crystal & symmetry & system & functional & remark & result \\
\hline
BeCd$_{2}$ZnSe$_{4}$ & No. 160 & - & r²SCAN & - & mean atomic volume 24.3 Å3/atom \\
Ba$_{2}$Y$_{2}$O$_{5}$ & No. 12 & Y self-interstitial, under the most favorable growth conditions for the defect & r²SCAN with HSE06 band edges & further charges may be stable & defect formation energy at the valence band maximum (q = +3) -6.78 eV \\
MoCrCoIr & Pmmm & - & r²SCAN & - & average spin moment per Cr atom including induced moments 1.68 μB; average spin moment per Co atom including induced moments 1.06 μB \\
sinnerite (Cu$_{6}$As$_{4}$S$_{9}$) & - & Ge-on-As substitution, 1a (0.26, 0.75, 1.0) & r²SCAN with HSE06 band edges & - & acceptor level (0/-) above E$_{v}$ 0.04 eV; acceptor level (0/-) below E$_{c}$ 1.07 eV \\
Cs$_{6}$OCl$_{4}$ & No. 167 & - & r²SCAN+rVV10 & - & electric field gradient V$_{zz}$ at Cs -6.78 ×10²¹ V/m²; EFG asymmetry (Cs) 0.59; absolute value of the nuclear quadrupole coupling constant of cesium 0.562 MHz; highest nuclear quadrupole resonance frequency of cesium 0.116 MHz; electric field gradient V$_{zz}$ at O 0.134 ×10²¹ V/m²; EFG asymmetry (O) 0.00 \\
CaYPtGa & Amm2 & - & r²SCAN & - & ⟨q$_{Bader}$⟩(Ca) 1.34 e; ⟨q$_{Bader}$⟩(Y) 1.65 e; ⟨q$_{Bader}$⟩(Pt) -2.05 e; ⟨q$_{Bader}$⟩(Ga) -0.94 e \\
ZrNi$_{2}$Si$_{2}$ & No. 139 & +1.2% isotropic strain within the (001) plane & SevenNet-l3i5 (machine-learned potential) & - & lowest zone-center optical phonon frequency (negative if imaginary) 122.8 cm⁻¹ \\
Nb2Cu3Zn & P63/mmc & - & r²SCAN & - & absolute value of the nuclear quadrupole coupling constant of copper 7.67 MHz; highest nuclear quadrupole resonance frequency of copper 4.23 MHz; electric field gradient V$_{zz}$ at Zn 1.11 ×10²¹ V/m²; EFG asymmetry (Zn) 0.00; absolute value of the nuclear quadrupole coupling constant of zinc 3.26 MHz; highest nuclear quadrupole resonance frequency of zinc 0.979 MHz \\
SrPbGeSe4 & Ama2 & - & MN12-SX & - & E$_{onset}$ (α = 10 μm⁻¹) 2.623 eV; reflectivity R(λ = 589 nm) 26.91 %; RI at 589 nm 3.156; extinction coefficient at 589 nm 0.003; RI at 193 nm 1.948; extinction coefficient at 193 nm 1.966 \\
AgInTeS & No. 9 & S vacancy & DD-RSH-CAM & - & transition level (2+/0) above E$_{v}$ 0.35 eV; transition level (2+/0) below E$_{c}$ 1.08 eV; acceptor level (0/-) above E$_{v}$ 1.26 eV; acceptor level (0/-) below E$_{c}$ 0.18 eV \\
BaMg$_{2}$Sb$_{2}$ & No. 164 & 600 K & r²SCAN+rVV10 & - & percentage ratio of third-order to harmonic forces under classical thermal sampling 28; percentage contribution of four-phonon processes to the scattering of heat-carrying phonons 20; 100 × κ$_{C}$/(κ$_{P}$ + κ$_{C}$) 2 \\
triclinic Cu$_{4}$O(AsO$_{4}$)$_{2}$ & - & - & r²SCAN & - & elastic stiffness constant C$_{44}$ 24.0 GPa; elastic stiffness constant C$_{55}$ 64.8 GPa; elastic stiffness constant C$_{66}$ 24.7 GPa; elastic stiffness constant C$_{14}$ 0.1 GPa; elastic stiffness constant C$_{15}$ -18.9 GPa; elastic stiffness constant C$_{16}$ -0.8 GPa \\
TlPbPrBr$_{6}$ & No. 163 & - & r²SCAN+rVV10 & 4f levels left out & energy above the hull (EAH) 76 meV/atom; calculated density 4.97 g/cm3; SOC-corrected formation energy -1.433 eV per atom \\
PdPaI$_{6}$ & No. 12 & - & r²SCAN+rVV10 & - & energy above the hull (EAH) 37 meV/atom; energy of cohesion 3.30 eV per atom; calculated density 5.91 g/cm3; SOC-corrected formation energy -0.794 eV per atom \\
BaPdSe2 & Cmcm & - & r²SCAN+rVV10 & - & average Bader volume of Ba 27.5 Å³; average Bader volume of Pd 22.1 Å³; average Bader volume of Se 31.4 Å³ \\
MgInAlTe$_{4}$ & No. 82 & - & HISS+SOC & - & mean atomic volume 34.3 Å3/atom \\